Within PBEsol, Si5C (Imm2) (remark: doubtful) is found to have an electron-phonon coupling parameter of 0.190 and an electron mean free path at room temperature of 13.06 nm. TaIr (Cmcm) was studied in r²SCAN, where its electron-phonon coupling parameter equals 0.616 and its electron mean free path at room temperature equals 6.838 nm. TiRh (Cmcm) (cell parameters taken from VRh) was studied in PBEsol, where its electron-phonon coupling parameter equals 0.589 and its electron mean free path at room temperature equals 4.431 nm. Zr3HfN2 (Amm2) was studied in r²SCAN (remark: doubtful), where its electron-phonon coupling parameter equals 0.441 and its electron mean free path at room temperature equals 5.410 nm.